orthorhombic Ba2SiO4 (space group Pnma) (at 300 K) was studied in r²SCAN, where its lattice thermal conductivity (kL) equals 1.2 W/mK, its isotopically pure κph equals 1.2 W/mK, its polycrystalline lattice thermal conductivity (100 nm grain size) equals 1.0 W/mK, its lattice thermal diffusivity (D_lat) equals 0.58 mm²/s, its isochoric volumetric heat capacity equals 1.99 MJ/(m³ K) and its specific-heat-weighted anharmonic phonon linewidth in percent of frequency equals 4.8.